Calculated properties

CaZnGeBi$_{2}$ (P-6m2, No. 187) was studied in rev-vdW-DF2, where its cell volume V (10 atoms) equals 304.8 Å³ and its volume per atom equals 30.48 Å³.

ZnMn$_{2}$W (Fm-3m, No. 225) was studied in PBEsol, where its volume of the conventional unit cell (16 atoms) equals 198.4 Å³.

Al$_{4}$NiTi (P-1, No. 2) was studied in r2SCAN, where its unit cell volume (Z = 4) equals 362.6 Å³.

TiZrSSe$_{3}$ (Pm, No. 6) was studied in r2SCAN+rVV10, where its unit cell volume equals 139.3 Å³ and its number of formula units Z equals 1.